Calculated properties

- Cu13Au2 (space group P-1): r2SCAN meta-GGA DOS at EF with SOC 0.28 per eV per atom
- In3GaSn2 (space group Cmmm): r2SCAN meta-GGA DOS at EF with SOC 0.44 per eV per atom
- Tl2Te2Se3 (space group C2/m): r2SCAN+rVV10 DOS at EF with SOC 0.30 per eV per atom
- U2IrC2 (space group I4/mmm): r2SCAN meta-GGA DOS at EF with SOC 0.87 per eV per atom